First-principles data

derived from perturbation theory for the dielectric response (r²SCAN) run on Pb2Ru(CN)6 (No. 147) finished: difference between the in-plane principal refractive indices = 0.000
derived from perturbation theory for the dielectric response (r²SCAN) run on NbVS4Br4 (No. 5) finished: difference between the in-plane principal refractive indices = 0.126